DFT results

r²SCAN run on NaPd3O4 in Pm-3n finished: DOS(E_F) = 0.31 per eV per atom
r2SCAN+U run on Ti8O13 in R-3 finished: bulk-to-shear modulus ratio = 2.44, longitudinal speed of sound = 8.05 km/s, transverse speed of sound = 4.14 km/s, mean sound speed = 4.64 km/s, Debye characteristic temperature = 603 K, minimum lattice thermal conductivity = 1.7 W/mK
r²SCAN run on BeZnGe2As4 in I-42m finished: u_rms of As along c at 298 K = 0.081 angstrom, rms vibrational amplitude of arsenic in a direction perpendicular to c at 298 K = 0.082 angstrom
r2SCAN+rVV10 run on monoclinic MoO2(10-1)/tetragonal MgH2(100) finished: minimum interfacial distance = 1.79 angstrom, interfacial dipole = 1.30 eV
r²SCAN run on MgPd12Au3 in P4/mmm finished: computed VBM–CBM gap = 0.00 eV
r2SCAN+rVV10 run on Ca5In2Sb6 in Pbam, (041) surface finished: surface energy per unit area = 0.72 J/m^2
r²SCAN run on Ni2Ge in P6_3/mmc finished: Drude plasma frequency = 5.26 eV, Fermi velocity v_F (rms) = 4.47 ×10⁵ m/s, ρλ = 8.53 ×10⁻¹⁶ Ω m², ħω_p,min = 4.18 eV, largest principal value of ω_p = 5.72 eV, electrical resistivity times electron mean free path (ρ·λ) for transport along the best axis = 7.48 ×10⁻¹⁶ Ω m²
r²SCAN run on LuFeH5 in Cmcm finished: energy above the ground-state hull = 0.0 meV/atom, atomisation energy per atom = 3.36 eV atom⁻¹, ρ = 7.64 g cm⁻³